DFT results

We ran r2SCAN + spin-orbit coupling on PbS in No. 62 (remark: The undoped crystal's own electrons and holes change the coefficient by 10 μV/K or more up to 10¹⁸ per cm³ at 900 K, and the second set's often at heavier doping and lower temperature too. Those values hang on the gap, and on giving electrons and holes the same relaxation time. r2SCAN usually makes a gap too narrow. HSE06 gives these bands a gap of 1.31 eV) and found that its intrinsic electron or hole concentration at 600 K is 1.7e+15 cm⁻³ and its intrinsic electron or hole concentration at 900 K is 1.4e+17 cm⁻³.
When laitakarite (Bi4Se3) in R-3m is calculated with r2SCAN + spin-orbit coupling (remark: The undoped crystal's own electrons and holes change the coefficient by 10 μV/K or more up to 10²⁰ per cm³ at 300 K, up to 10²⁰ at 600 K and up to 10²¹ at 900 K, and the second set's often at heavier doping and lower temperature too. Those values, of which some even have their sign reversed, hang on the overlap, and on giving electrons and holes the same relaxation time. r2SCAN can close a real gap. HSE06 gives these bands no gap), the intrinsic electron or hole concentration at 300 K is 9.5e+19 cm⁻³, the intrinsic electron or hole concentration at 600 K is 1.2e+20 cm⁻³ and the intrinsic electron or hole concentration at 900 K is 1.7e+20 cm⁻³.
We ran r2SCAN + spin-orbit coupling on Ba2MgAsP in No. 36 and found that its intrinsic electron or hole concentration at 600 K is 2.2e+14 cm⁻³ and its intrinsic electron or hole concentration at 900 K is 3.2e+16 cm⁻³.
When Li2CuAs in P63/mmc is calculated with HSE06 + spin-orbit coupling, the intrinsic electron or hole concentration at 300 K is 2.1e+20 cm⁻³, the intrinsic electron or hole concentration at 600 K is 2.3e+20 cm⁻³ and the intrinsic electron or hole concentration at 900 K is 2.6e+20 cm⁻³.